First-principles data

We ran r2SCAN on tetragonal Ag2BeSnSe4 (silver beryllium tin selenide) (I-4) and found that its shear modulus of elasticity is 17 GPa and its modulus of elasticity in tension is 48 GPa.
When trigonal PbPaUS6 (lead protactinium uranium sulfide) (P-31c) is calculated with r²SCAN+rVV10 shifted to the HSE06 gap, the calculated absorption threshold measured from the band-gap energy is 0.15 eV, the energy at which direct absorption first reaches 10 per micrometre is 2.22 eV, the absorption coefficient at 589 nm from direct transitions is 4.3 per μm and the ideal solar conversion efficiency of a 0.5 micron thick PV cell without phonon-assisted absorption is 27.1 %.